First-principles data

Y3ZrN4 (Cmmm) by DFT (r2SCAN) -> E$_{form}$ -2.0 eV/atom
La$_5$Au$_2$Sb (I4/mcm, #140) by DFT (r2SCAN) -> E$_{form}$ -0.8 eV/atom
Ti3AlC2 (P63/mmc) by DFT (r2SCAN) -> E$_{form}$ -0.9 eV/atom
TaZnPtNi (I-4m2, #119) by DFT (LDA) (remark: doubtful: it includes the strain energy of another functional's geometry) -> E$_{form}$ -0.4 eV/atom
CaGaAlS$_4$ (P4/nbm, #125) by vdW-DF3-opt1 -> E$_{form}$ -1.4 eV/atom
Sr3Pt4As4 (Immm) by DFT (r2SCAN) -> E$_{form}$ -1.0 eV/atom
Ca$_2$Rh$_3$Mg (R-3m, #166) by hybrid DFT (HSE06) -> E$_{form}$ -0.5 eV/atom
Sn$_2$SbCl$_7$ (C2/c, #15) by r²SCAN+rVV10 -> E$_{form}$ -1.1 eV/atom